crystal; symmetry; theory; remark; result
C8H6Cl2Cu2N4; P21/c, no. 14; r2SCAN+rVV10; -; calculated band gap 0.8 eV
glassy Si0.45Al0.41Zr0.14O1.79; -; r2SCAN+rVV10; a learned potential made the glass; "harmonic heat capacity (100 K) 0.234 J/(g K); harmonic heat capacity (150 K) 0.377 J/(g K); harmonic heat capacity (200 K) 0.498 J/(g K); harmonic heat capacity (250 K) 0.597 J/(g K); harmonic heat capacity (300 K) 0.678 J/(g K); harmonic heat capacity (400 K) 0.795 J/(g K)"